First-principles data

Formula  Space group  Method  Result
tetragonal Al4La  I4/mmm, #139  DFT-PBEsol  unit-cell volume 207.7 Å³; number of atoms in the cell 10
CdPd5AlGa  I4mm  MS0  unit-cell volume 237.0 Å³; number of atoms in the cell 16
monoclinic Ca4YO10B3  Cm, #8  DFT-r2SCAN  unit-cell volume (36 atoms) 445.3 Å³
tetragonal Ti3HfBa4O12  I4mm, #107  DFT-r2SCAN  unit-cell volume (40 atoms) 532.0 Å³
trigonal Cd6SSe5  P3m1, #156  AM05  unit-cell volume (12 atoms) 337.3 Å³
monoclinic SnPd8Sb2  C2/m, #12  DFT-r2SCAN  unit-cell volume (Z = 2) 369.2 Å³
Zr4C2SO  C2/m  DFT-PBEsol  unit-cell volume 219.1 Å³; number of atoms in the cell 16
orthorhombic BiPr3O7  Cmcm, #63  DFT-r2SCAN  unit-cell volume (44 atoms) 687.7 Å³; volume per atom 15.63 Å³